First-principles data

Q: What does r2SCAN give for orthorhombic Y4Cu3Ga (space group Pmm2)?
A: The density of states at the Fermi level is 0.76 per eV per atom.

Task: estimate the HISS result for the monoclinic VNbO4(001) surface (space group C2/m) (6.2-Å-thick slab) (remark: doubtful: this k-mesh is coarse for a metal).
Answer: surface electron affinity χ 2.6 eV

Q: What does r2SCAN give for tetragonal LaPt2P2 (space group P4/nmm)?
A: The resistivity–mean free path product along the worst axis is 50.8 ×10⁻¹⁶ Ω m².

Q: What does HISS give for hexagonal Co3Si (space group P6_3/mmc) (uniaxially strained by +1.2% along [0001]) (remark: without LO-TO splitting)?
A: The maximum zone-center phonon frequency (no LO-TO splitting) is 381 cm^-1.